Simulation summary

r²SCAN predicts that Y4TaN5 [I4] has a K0 of 168 GPa.
PBEsol predicts that La3Ni2S6 [I4/mmm] has a K0 of 80 GPa.
r²SCAN predicts that ordered GaSb0.25P0.75 [P6_3mc] has a K0 of 77 GPa.
LDA gives TaCl3Br [C2/m] (remark: doubtful: it relaxed to a cell whose proportions differ from the given one's by over 8%) a K0 of 34 GPa.